LiLa2RuO6 (space group P21/c) by r²SCAN => crystallographic density Dx 6.51 g/cc, energy above the convex hull of competing phases -50 meV per atom, atomisation energy per atom 5.99 eV per atom
Ba2GaO5Sc (space group Imma, #74), at 300 K by r²SCAN => frequency at 50% cumulative lattice thermal conductivity for 100 nm grains 71 cm^-1, frequency at 90% cumulative lattice thermal conductivity for 100 nm grains 342 cm^-1
Ba2F18Mg7 (space group P-1, #2) by r²SCAN => electronic contribution to the dielectric constant 2.11, ionic dielectric constant 5.38, refractive index 1.45, linear birefringence 0.008, below-gap reflectance 0.034, clamped-ion polarisability 21.2 Å³ per formula unit
Mo4Nb2W3 (space group P-3m1, #164), -0.5% biaxial strain in the (0001) plane by HSE => density of electronic states g(E) within roughly 0.2 eV on either side of the Fermi level 0.306 states/eV per atom, strain energy 1.098 meV per atom, ⟨σ∥⟩ (tension positive) -2.117 GPa
BaInZn (space group Pnma, #62) by r²SCAN => rigidity modulus 16 GPa, Young's modulus 41 GPa
MgN2Ti (space group R-3m, #166) by r²SCAN+SOC (remark: The undoped crystal's own electrons and holes change the coefficient by 10 μV/K or more up to 10¹⁸ per cm³ at 600 K and up to 10¹⁹ at 900 K, and the second set's often at heavier doping and lower temperature too. Those values hang on the gap, and on giving electrons and holes the same relaxation time. r2SCAN usually makes a gap too narrow. HSE06 gives these bands a gap of 1.27 eV) => undoped electrical conductivity over relaxation time at 300 K 1.4e-05 ×10¹⁸ per Ω m s, undoped electrical conductivity over relaxation time at 600 K 0.020 ×10¹⁸ per Ω m s, undoped electrical conductivity over relaxation time at 900 K 0.29 ×10¹⁸ per Ω m s
NiRa2Sb2 (space group C2/m, #12) by r²SCAN+rVV10 => nearest-neighbour bond length d(Ni–Sb) 2.49 angstrom, nearest-neighbour bond length d(Ra–Sb) 3.58 angstrom
Al2BaO9Sr2Zr (space group P-3m1, #164), -1% biaxial strain in the (0001) plane by r²SCAN => minimum optical phonon frequency ω_min at the Γ point (imaginary modes negative) 108.7 cm^-1
As2Ba3N8O6P4 (space group P-1, #2) by GGA-PBEsol (remark: without LO-TO splitting) => top zone-centre optical mode 1152 cm^-1
AlAu2Cu (space group Cm, #8) by r²SCAN => real part of the dielectric function at 633 nm -14, optical dielectric constant (imaginary part, 633 nm) 15
Cr3Ge2Sn (space group P6/mmm, #191) by TM => density of electronic states g(E) within roughly 0.2 eV on either side of the Fermi level 0.849 states/eV per atom
FNa3O4 (space group I4/mmm, #139) by HSEsol => theoretical VBM–CBM gap 0.00 eV
Co2H6HfTh (space group R-3m, #166) by r²SCAN => number of 6d electrons per thorium atom in filled states 2.6, Th 6d-band center vs. EF (occupied states) -4.34 eV, number of 5f electrons per thorium atom in filled states 0.6, Th 5f-band center vs. EF (occupied states) -2.71 eV, number of 5d electrons per hafnium atom in filled states 3.1, Hf 5d-band center vs. EF (occupied states) -3.25 eV
N4Si2W (space group P-6m2, #187) by HSE => theoretical VBM–CBM gap 2.52 eV
Al4Cu2Ni (space group Cmmm, #65) by MS2 => theoretical VBM–CBM gap 0.00 eV
F8LiNaYb2 (space group Cmcm, #63) by r²SCAN => ⟨V_Bader⟩(Na) 8.2 Å3, ⟨V_Bader⟩(Li) 3.1 Å3, ⟨V_Bader⟩(Yb) 11.4 Å3, ⟨V_Bader⟩(F) 14.0 Å3
MoFeCo6 (space group P4/mmm) by r²SCAN => theoretical VBM–CBM gap 0.00 eV
lanthanum selenite (space group Pnma, #62), at 300 K by r²SCAN => force from third-order IFCs as % of that from second-order IFCs at classical thermal displacements 15, percent of heat-carrying phonon scattering due to four-phonon processes 15, percentage of κ_lat carried by phonon coherences 38
O6PbRaTe (space group P312, #149) by GGA-PBEsol => arithmetic mean of the Voigt and Reuss shear moduli 31.92 GPa, Hill Young's modulus EH 84.39 GPa, single-crystal elastic constant C11 159.1 GPa, single-crystal elastic constant C12 87.58 GPa, single-crystal elastic constant C13 45.10 GPa
Cd2MgSSe2 (space group Immm, #71), (100) surface, 7.8 Å film by HSE => theoretical VBM–CBM gap 1.33 eV
stannite CdCu2GeTe4 by DFT-LDA (remark: without LO-TO splitting) => top zone-centre optical mode 222 cm^-1
tetragonal KInTe2(211) with an orthorhombic Si2N2O(100) overlayer by r²SCAN+rVV10 => separation work 1.02 J m⁻², shortest distance across the interface 2.10 angstrom, interfacial dipole 1.71 eV
Hg4LiMgSc2 (space group R-3m, #166) by r²SCAN => asymmetry parameter of the electric field gradient at Mg 0.00, Mg NQCC (absolute value) 0.375 MHz, highest-frequency Mg NQR line 0.112 MHz
AgO6TaW (space group R3, #146), holes by HSE06+SOC => peak relaxation-time-normalized power factor at 300 K 29 ×10¹⁰ W/(m K² s), peak relaxation-time-normalized power factor at 600 K 33 ×10¹⁰ W/(m K² s), peak relaxation-time-normalized power factor at 900 K 31 ×10¹⁰ W/(m K² s)